Computed values

LaCoAl (space group Pnma); r²SCAN; net magnetization 0.00 μB/atom
Mg$_{2}$SiSe$_{4}$ (space group I$\bar{4}$2m); r2SCAN+rVV10; average electron effective mass 0.92 m₀
ordered Sr$_{0.5}$Ca$_{0.5}$PdGa$_{2}$Si (space group C2); PET-OMAD-S (machine-learned potential); average volume per atom 18.4 Å3/atom
GaNiF$_{6}$ (space group R$\bar{3}$); r2SCAN+U; band-gap shift per unit pressure -4.4 meV/GPa; computed hydrostatic deformation potential of the gap (dE_g/dlnV) 0.18 eV; computed volume deformation potential of the minimum direct band gap 0.24 eV; volume scaling exponent of the magnetic moment -0.02; bulk modulus under hydrostatic loading 41.1 GPa
ZnBa$_{3}$O$_{4}$ (space group R$\bar{3}$c); r²SCAN; average volume per atom 18.6 Å3/atom
AlGeP(11$\bar{2}$0) surface (space group P3m1), AlGeP-terminated, with AlGeP beneath; r²SCAN; outward displacement of the outermost Al atoms relative to the slab centre -0.47 Å; outward displacement of the outermost P atoms relative to the slab centre 0.10 Å
Mg6ZnFeO8 (space group Cmmm); r2SCAN+U; compression modulus 172 GPa
Ag$_{4}$SO$_{4}$Te (space group P2$_{1}$3); r2SCAN shifted to the HSE06 gap; α at 589 nm (direct transitions only) 2.0 per μm; theoretical maximum power conversion efficiency of a 0.5 μm thick solar cell from direct absorption 21.4 %
La$_{2}$NSeF (space group C2/m); r²SCAN; mass-specific isochoric heat capacity at 298 K 0.288 J/g·K
bixbyite In$_{2}$O$_{3}$, complex of a Mg dopant on an In site and a Sn dopant on an In site (Mg$_{\mathrm{In}}$–Sn$_{\mathrm{In}}$); HSE; (0/1+) CTL above the VBM 0.52 eV; (0/1+) CTL below the CBM 2.08 eV
AuMgBi (space group C2/m), on the lattice of AgMgBi; GGA-PBEsol; mean distance to the closest neighbouring atom 2.748 Å; mean bond length between the Au site and its 10 nearest neighbours 3.129 Å
ordered Rb$_{0.5}$Na$_{0.5}$LiS (space group P4mm); GGA-PBEsol; computed E$_{g}$^dir 2.411 eV
PuCuFrSe$_{3}$ (space group Cmcm); r2SCAN+rVV10; magnitude of the spin contribution to the plutonium magnetic moment in the presence of SOC 4.06 μB
FeV2O6 (space group C2/m), at 300 K; r2SCAN+U; lattice thermal conductivity κ$_{L}$ 4.6 W/m·K; κ$_{lat}$ without phonon-isotope scattering 4.6 W/m·K; phonon thermal conductivity for a grain size of 100 nm 3.9 W/m·K; lattice heat diffusivity 1.7 mm²/s; C$_{V}$/V 2.68 MJ/(m³ K); specific-heat-weighted anharmonic phonon linewidth in percent of frequency 3.3
ordered CdSe$_{0.2}$Te$_{0.8}$(100) surface (space group I$\bar{4}$m2), 4.5 Å film; r²SCAN; VBM depth below vacuum 5.63 eV
MnF2 (space group Pbcn); r2SCAN+U; K/G 3.17; speed of sound (longitudinal) 5.36 km s⁻¹; transverse speed of sound 2.52 km s⁻¹; mean sound speed 2.84 km s⁻¹; Debye characteristic temperature 361 K; lower limit of lattice thermal conductivity 1.1 W/m·K [experimental value: MnF2 (rutile, P42/mnm): longitudinal speed of sound 5.779 km/s (300 K, Hill average of single-crystal constants, pulse ultrasonic), transverse speed of sound 2.804 km/s (298 K, isotropic Hill average from single-crystal elastic constants, resonance), Debye temperature 392.4 K (293 K, from elastic constants, Hill average of single-crystal constants, pulse ultrasonic)]